| formula | space group | theory | result |
|---|---|---|---|
| Rb2PaF7 (rubidium protactinium fluoride) | C2/c, #15 | r2SCAN | unit-cell volume 663.6 Å³; number of atoms in the cell 40 |
| ZnCdAl2I8 | P1 | SevenNet-l3i5+D3(BJ) (machine-learned potential) | unit-cell volume (12 atoms) 443.7 Å³; volume per atom 36.97 Å³ |
| LaY2S3 | Immm | r2SCAN | unit-cell volume (Z = 2) 270.7 Å³ |
| Ti3W3CN5 | P3m1, #156 | PBEsol | unit-cell volume 116.9 Å³; number of atoms in the cell 12 |
| BaPbTiSnO6 | I-4m2, #119 | PBE | unit-cell volume 270.0 Å³; number of formula units Z 2 |
| fluorite-type CoSi2 | Fm-3m, #225 | r2SCAN | unit-cell volume 150.0 Å³; number of atoms in the cell 12 |
| D022 TaAl3 | I4/mmm | PET-OMAD-S (machine-learned potential) | unit-cell volume 124.6 Å³; number of formula units Z 2 |
| NbWIrO9 (niobium tungsten iridium oxide) | P3m1, #156 | PBEsol | unit-cell volume (Z = 1) 165.7 Å³ |
| LiAg2Sb (lithium silver antimonide) | Fm-3m, #225 | PBE | unit-cell volume (Z = 4) 310.2 Å³; volume per atom 19.39 Å³ |
| t-HfO2 | - | optB88-vdW | unit-cell volume 67.71 Å³; number of formula units Z 2 |
| Fe3GaN | Pm-3m | MACE-MPA-0 (machine-learned potential) | unit-cell volume 53.06 Å³; number of atoms in the cell 5 |
| In4NP2As | Cm | GFN1-xTB (tight binding) | unit-cell volume 387.4 Å³; number of formula units Z 2; volume per atom 24.21 Å³ |
| Zn2La2CuAgP4 | Cm, #8 | r²SCAN+rVV10 | unit-cell volume (Z = 2) 398.3 Å³; volume per atom 19.92 Å³ |
| K3Zn2MnF9 (potassium zinc manganese fluoride) | P4/mmm, #123 | r²SCAN+U | unit-cell volume 206.4 Å³; number of formula units Z 1; volume per atom 13.76 Å³ |
| Rh5Cu intermetallic | P-3m1, #164 | PBEsol | unit-cell volume (6 atoms) 79.40 Å³; volume per atom 13.23 Å³ |
| SrPtZn | Pnma | r2SCAN | unit-cell volume (12 atoms) 261.0 Å³; volume per atom 21.75 Å³ |
| HfNF | Fdd2 | r2SCAN | unit-cell volume 588.0 Å³; number of atoms in the cell 48; volume per atom 12.25 Å³ |
| CaLaSi2Te6 | R3 | r²SCAN+rVV10 | unit-cell volume (hexagonal axes, Z = 3) 1018 Å³; volume per atom 33.93 Å³ |
| Na2TlSbS4 | P-421c, #114 | r²SCAN+rVV10 | unit-cell volume (Z = 2) 390.9 Å³ |
| Ca2Ge | Pnma | r²SCANh | unit-cell volume (Z = 4) 334.0 Å³ |
| CaYbO2 | R-3m | r2SCAN | unit-cell volume (hexagonal axes) 164.6 Å³; number of formula units Z 3 |
| Cs2AgVO4 (cesium silver vanadium oxide) | Cmc21, #36 | PBE+U | unit-cell volume (Z = 4) 704.6 Å³; volume per atom 22.02 Å³ |
| MgMnSe2 | P-4m2 | PET-OMat-S+D3(BJ) (machine-learned potential) | unit-cell volume (Z = 1) 100.4 Å³ |
| C5H4O3N2S2 | P-1, #2 | r²SCAN+rVV10 | unit-cell volume 340.8 Å³; number of formula units Z 2; volume per atom 10.65 Å³ |